Calculated properties

Compound	Symmetry	Case	Method	Remark	Result	experimental value
Ti3Si	Cmcm	-	DFT (LDA)	-	density of states within about 0.2 eV of the Fermi energy 0.757 states/eV per atom	-
NbScSi4Zr4	P4/m, No. 83	-	rev-vdW-DF2	-	density of states within about 0.2 eV of the Fermi energy 0.759 states/eV per atom	-
WIr3Co2	C2/m	-2.25% uniaxial strain along [001]	DFT-r2SCAN	-	density of states within about 0.2 eV of the Fermi energy 0.903 states/eV per atom; spin polarization near EF -35.53 %; maximum local spin moment 1.707 Bohr magnetons	-
CNNb4	I-4m2, No. 119	-	WC	-	density of states within about 0.2 eV of the Fermi energy 0.780 states/eV per atom	-
Hf2Al2C	R-3m	-	DFT-PBEsol	-	density of states within about 0.2 eV of the Fermi energy 0.572 states/eV per atom	-
H6InLa	R-3m, No. 166	on the lattice of LaRhH6	DFT-r2SCAN	-	density of states within about 0.2 eV of the Fermi energy 0.067 states/eV per atom	-
AlBN2	P21/m, No. 11	-	DFT (LDA)	-	density of states within about 0.2 eV of the Fermi energy 0.175 states/eV per atom	-
AlAsGaN	P3m1, No. 156	at 9 GPa	LDA (VWN)	-	density of states within about 0.2 eV of the Fermi energy 0.131 states/eV per atom	-
La3HgO	Pm-3m	-	DFT-PBEsol	-	density of states within about 0.2 eV of the Fermi energy 0.697 states/eV per atom	-
Co2IrNi	P4/mmm, No. 123	-	SOGGA11	-	density of states within about 0.2 eV of the Fermi energy 1.405 states/eV per atom; average vF 2.634 10⁵ m/s; spin polarization near EF -24.72 %; maximum local spin moment 1.661 Bohr magnetons; magnetocrystalline anisotropy per atom (positive favours an easy axis over an easy plane) -0.148 meV/atom; E_MCA/V (easy axis positive) -1.927 MJ/m³	-
Cu6La2P3(10-10) slab	P-62m, No. 189	12.4 Å film	DFT-r2SCAN	doubtful	density of states within about 0.2 eV of the Fermi energy 0.353 states/eV per atom	-
Ta2V4CN2	C2	-	BEEF-vdW	-	density of states within about 0.2 eV of the Fermi energy 0.473 states/eV per atom	-
ZrPdAuTl	F-43m	-	OFR2	-	density of states within about 0.2 eV of the Fermi energy 0.417 states/eV per atom; average vF 6.286 10⁵ m/s	-
Al3Ir	Cmcm, No. 63	-	DFT-HSE06	-	density of states within about 0.2 eV of the Fermi energy 0.169 states/eV per atom	-
marcasite-type nickel diarsenide	-	-	DFT (LDA)	-	density of states within about 0.2 eV of the Fermi energy 0.412 states/eV per atom	-
AlCu4Ti	F-43m, No. 216	-	DFT-HSE06	-	density of states within about 0.2 eV of the Fermi energy 0.573 states/eV per atom	-
GaN2NiTi4	P-6m2, No. 187	-1.5% uniaxial strain along [1-100]	DFT (LDA)	-	density of states within about 0.2 eV of the Fermi energy 0.730 states/eV per atom	-
CoGaRuTi	F-43m, No. 216	-	WC	-	density of states within about 0.2 eV of the Fermi energy 0.143 states/eV per atom	-
Mo5NbW4	P4/mmm, No. 123	-	DFT (LDA)	doubtful	density of states within about 0.2 eV of the Fermi energy 0.627 states/eV per atom	-
B4CoFeNi2	Pm, No. 6	+3% uniaxial strain along [100]	SCAN	-	density of states within about 0.2 eV of the Fermi energy 0.423 states/eV per atom	-
AuHfZr4	P4/mmm, No. 123	-	v2-sregTM	-	density of states within about 0.2 eV of the Fermi energy 1.116 states/eV per atom	-
L10 MnRh	P4/mmm, No. 123	-	DFT-r2SCAN	-	density of states within about 0.2 eV of the Fermi energy 0.830 states/eV per atom; average vF 3.993 10⁵ m/s; spin polarization near EF 65.63 %; maximum local spin moment 3.771 Bohr magnetons	ordered moment 2.3 μB (tetragonal CuAu (L1_0) type, for Mn, 77 K, neutron diffraction)
AsGa4N2P	P3m1, No. 156	-	revTPSS	-	density of states within about 0.2 eV of the Fermi energy 0.080 states/eV per atom	-
Ni7Ta	Fm-3m, No. 225	-1.5% uniaxial strain along [110]	DFT-r2SCAN	-	density of states within about 0.2 eV of the Fermi energy 0.851 states/eV per atom	-